{"formula": "Y2NiAl8", "sg": "P4/mmm", "case": "neutral Ni-on-Al antisite (site 3 of 3), 33-atom cell", "xc": "DFT-LDA", "DOS near EF (about ±0.4 eV) [states/eV per atom]": 0.328}
{"formula": "V₂SiGeO₄", "sg": "R3̄m, rhombohedral", "case": "periodic 1/1 multilayer", "xc": "DFT (PBEsol)", "DOS near EF (about ±0.4 eV) [states/eV per atom]": 0.576}